{"compound": "CaV2O5", "space_group": "Pmmn, orthorhombic", "method": "r2SCAN+U", "compliances at 0 K (S11) [1/TPa]": 8.76, "compliances at 0 K (S22) [1/TPa]": 7.86, "compliances at 0 K (S33) [1/TPa]": 15.3, "compliances at 0 K (S12) [1/TPa]": -3.85, "compliances at 0 K (S13) [1/TPa]": -3.89, "compliances at 0 K (S23) [1/TPa]": -0.93}
{"compound": "FeB (iron monoboride)", "space_group": "Cmcm, orthorhombic", "method": "r2SCAN meta-GGA", "compliances at 0 K (S11) [1/TPa]": 3.09, "compliances at 0 K (S22) [1/TPa]": 2.42, "compliances at 0 K (S33) [1/TPa]": 2.44, "compliances at 0 K (S12) [1/TPa]": -0.69, "compliances at 0 K (S13) [1/TPa]": -0.80, "compliances at 0 K (S23) [1/TPa]": -0.45}
{"compound": "Bi2GeO5", "space_group": "Cmc21, orthorhombic", "method": "r2SCAN meta-GGA", "compliances at 0 K (S11) [1/TPa]": 10.3, "compliances at 0 K (S22) [1/TPa]": 10.4, "compliances at 0 K (S33) [1/TPa]": 9.21, "compliances at 0 K (S12) [1/TPa]": -4.79, "compliances at 0 K (S13) [1/TPa]": -2.08, "compliances at 0 K (S23) [1/TPa]": -0.16}
{"compound": "Sc3Co2Si3", "space_group": "Cmcm, orthorhombic", "method": "r2SCAN meta-GGA", "compliances at 0 K (S11) [1/TPa]": 5.02, "compliances at 0 K (S22) [1/TPa]": 5.79, "compliances at 0 K (S33) [1/TPa]": 4.68, "compliances at 0 K (S12) [1/TPa]": -1.86, "compliances at 0 K (S13) [1/TPa]": -0.52, "compliances at 0 K (S23) [1/TPa]": -1.28}